BaCdO2 (P4/mmm) by MACE-MPA-0 (machine-learned potential) => Hill shear modulus 34.66 GPa, modulus of elasticity (Hill average) 90.28 GPa, C11 120.1 GPa, C12 52.43 GPa, C13 51.87 GPa, C33 133.4 GPa
HfPbS4Tl2 (C2/c) by r2SCAN+rVV10 => average Bader charge of Tl 0.61 e, average Bader charge of Pb 1.08 e, average Bader charge of Hf 2.23 e, average Bader charge of S -1.13 e
SbSe4Ta (C2/m) by r2SCAN+rVV10 => theoretical E_gap 0.0 eV
Ga6Ni6Y (Immm) by DFT-r2SCAN => bulk modulus 148 GPa
ferroelectric strontium bismuth tantalate, at 300 K by DFT-r2SCAN => median phonon group velocity (heat-carrying modes, κ_max direction) 1.7 km/s, median lifetime of phonons carrying heat along the best-conducting direction 1.0 ps
H4K2Pt (P42/mnm), conduction-band electrons by r2SCAN + spin-orbit coupling => S at carrier concentration 1e+18 cm⁻³ and T = 600 K -688 μV K⁻¹, S at carrier concentration 1e+19 cm⁻³ and T = 600 K -490 μV K⁻¹, S at carrier concentration 1e+20 cm⁻³ and T = 600 K -296 μV K⁻¹, S at carrier concentration 1e+21 cm⁻³ and T = 600 K -123 μV K⁻¹
CsNa2S3SbSe (Cm) by SOGGA11 (remark: doubtful) => hole effective mass m_h* harmonically averaged over directions 2.593 mₑ
Li2S3Sn (C2/c) by r2SCAN + spin-orbit coupling => σ/τ in the direction of maximum conductivity at zero doping and T = 900 K 0.00026 ×10¹⁸ per Ω m s
C9H13Cl2CuN3 (P-1) by r2SCAN+rVV10 => electron effective mass in a direction tilted 14 degrees from the perpendicular to the ab plane 34 mₑ
In4GaAlN3As3 (Cm), at 10 GPa by DFT-r2SCAN => density of states N(E) averaged over approximately E_F ± 0.4 eV 0.132 states/eV per atom
RuSn2Zr6 (P-62m) by DFT-r2SCAN => 4d-projected electron count per Zr site in the occupied bands 3.0, centroid of the occupied Zr 4d PDOS (E_F = 0) -1.61 eV, 4d-projected electron count per Ru site in the occupied bands 7.3, centroid of the occupied Ru 4d PDOS (E_F = 0) -2.68 eV, 5s-projected electron count per Sn site in the occupied bands 1.3, centroid of the occupied Sn 5s PDOS (E_F = 0) -7.88 eV
Ca3P4Sr2 (P21/c), p-type transport by HSE06 + spin-orbit coupling => S at carrier concentration 1e+18 cm⁻³ and T = 600 K 692 μV K⁻¹, S at carrier concentration 1e+19 cm⁻³ and T = 600 K 494 μV K⁻¹, S at carrier concentration 1e+20 cm⁻³ and T = 600 K 300 μV K⁻¹, S at carrier concentration 1e+21 cm⁻³ and T = 600 K 123 μV K⁻¹